Calculated properties

compound & symmetry & functional & formation energy per atom [eV per atom] \\
\hline
Ruddlesden–Popper K$_{3}$Cd$_{2}$F$_{7}$ & #139 & PBEsol & -2.46 \\